Simulation summary

Crystal  Space group  Case  Theory  Remark  Result
cubic Co4LaP12  Im-3  -  DFT-r2SCAN  -  cell volume per atom 14 A^3/atom
VCrFe2  F-43m  (110) surface, 6.0 Å film  DFT-r2SCAN  doubtful: it includes the strain energy of another functional's geometry  E_surf 2.8 J m⁻²
PtTeSe on WS2  -  -  r²SCAN+rVV10 with HSE06 band edges  this method failed a lab check: barrier for holes  ΔE_v (WS2 relative to PtTeSe) -0.206 eV
BaSrAuP  F-43m  -  r²SCAN+rVV10  -  averaged Ba self-IFC 69 N/m; averaged Sr self-IFC 50 N/m; averaged Au self-IFC 33 N/m; averaged P self-IFC 54 N/m